AlPd₄Si₃Y₂ (P4̄m2)
functional: r2SCAN
L* value: 75
colour parameter a*: 1
CIE 1976 b* coordinate: 6
C*ab: 6

B₆Hf₂Mo (P6/mmm)
functional: r2SCAN
L* value: 74
colour parameter a*: 4
CIE 1976 b* coordinate: 2
C*ab: 4

MgZr (P4/nmm)
functional: r2SCAN
L* value: 84
colour parameter a*: -1
CIE 1976 b* coordinate: 2
C*ab: 2

As₄Ca₂Cu₃Pd (P4̄m2)
functional: r2SCAN
L* value: 67
colour parameter a*: 10
CIE 1976 b* coordinate: -2
C*ab: 10

AsIr₄La₂Sb₃ (P4̄m2)
functional: r2SCAN
L* value: 73
colour parameter a*: 2
CIE 1976 b* coordinate: 2
C*ab: 3

SrPtSb2 (Cmcm)
functional: r2SCAN+rVV10
L* value: 73
colour parameter a*: 2
CIE 1976 b* coordinate: 1
C*ab: 2

AgGa₆Y (P4/mmm)
functional: r2SCAN
L* value: 83
colour parameter a*: 1
CIE 1976 b* coordinate: -3
C*ab: 3

Hf₂Mg (I4/mmm)
functional: r2SCAN
L* value: 80
colour parameter a*: -1
CIE 1976 b* coordinate: 3
C*ab: 3

Mn₂Sn (P6₃/mmc)
functional: r2SCAN
L* value: 77
colour parameter a*: 3
CIE 1976 b* coordinate: 5
C*ab: 6

As₂LaNi (Cmcm)
functional: r2SCAN
L* value: 76
colour parameter a*: 0.00
CIE 1976 b* coordinate: 4
C*ab: 4

CP₂Ta₄ (P6̄2m)
functional: r2SCAN
L* value: 77
colour parameter a*: 0.00
CIE 1976 b* coordinate: 2
C*ab: 2

ScMg8Pd6 (R-3)
functional: r2SCAN
L* value: 84
colour parameter a*: 4
CIE 1976 b* coordinate: 11
C*ab: 12

YNi2Ga3 (P6/mmm)
functional: r2SCAN
L* value: 75
colour parameter a*: 1
CIE 1976 b* coordinate: 5
C*ab: 5

BCrMo (Pnma)
functional: r2SCAN
L* value: 79
colour parameter a*: 0.00
CIE 1976 b* coordinate: 2
C*ab: 2

MgPt₂SrTi (I4̄m2)
functional: r2SCAN
L* value: 72
colour parameter a*: 6
CIE 1976 b* coordinate: -6
C*ab: 8

In₉Sn₂Sr₃ (Immm)
functional: r2SCAN
L* value: 84
colour parameter a*: 0.00
CIE 1976 b* coordinate: -3
C*ab: 3

Pt₅Ta₃ (P4/mmm)
functional: r2SCAN
L* value: 74
colour parameter a*: -1
CIE 1976 b* coordinate: -3
C*ab: 3

GaIn₅Y₆ (Cmmm)
functional: r2SCAN
L* value: 82
colour parameter a*: 0.00
CIE 1976 b* coordinate: -2
C*ab: 2

BaRh₂Sn (P6₃/mmc)
functional: r2SCAN
L* value: 74
colour parameter a*: 2
CIE 1976 b* coordinate: 1
C*ab: 2

B₂Ru₅TaZr₂ (P4/mbm)
functional: r2SCAN
L* value: 79
colour parameter a*: -1
CIE 1976 b* coordinate: -1
C*ab: 2

OY (R3̄m)
functional: r2SCAN
L* value: 73
colour parameter a*: -6
CIE 1976 b* coordinate: -2
C*ab: 6

Mg2Au9Zn3 (C222)
functional: r2SCAN
L* value: 90
colour parameter a*: -1
CIE 1976 b* coordinate: 3
C*ab: 3

AuInPd₂ (Fm3̄m)
functional: r2SCAN
L* value: 78
colour parameter a*: 2
CIE 1976 b* coordinate: 8
C*ab: 8

Al₂AuBaSi (I4mm)
functional: r2SCAN
L* value: 78
colour parameter a*: -4
CIE 1976 b* coordinate: -1
C*ab: 4

Ba₂Pd₅Si₄ (Fmmm)
functional: r2SCAN
L* value: 71
colour parameter a*: 0.00
CIE 1976 b* coordinate: 7
C*ab: 7

CuAgIn4 (I4/mcm)
functional: r2SCAN
L* value: 92
colour parameter a*: -1
CIE 1976 b* coordinate: 0.00
C*ab: 1

Sc4Rh3Ag (P4/mmm)
functional: r2SCAN
L* value: 72
colour parameter a*: 8
CIE 1976 b* coordinate: 17
C*ab: 19

AgCa₄Zn (P4/mmm)
functional: r2SCAN
L* value: 89
colour parameter a*: -3
CIE 1976 b* coordinate: 19
C*ab: 19

Ge₂LaMg (I4₁/amd)
functional: r2SCAN
L* value: 77
colour parameter a*: -1
CIE 1976 b* coordinate: 2
C*ab: 2

CoSi (P2₁/c)
functional: r2SCAN
L* value: 74
colour parameter a*: 1
CIE 1976 b* coordinate: 3
C*ab: 3

Rb2RhCl6 (Fm-3m)
functional: r2SCAN+rVV10
L* value: 43
colour parameter a*: -2
CIE 1976 b* coordinate: -9
C*ab: 9

Fe₄Mn (I4/m)
functional: r2SCAN
L* value: 76
colour parameter a*: 0.00
CIE 1976 b* coordinate: 3
C*ab: 3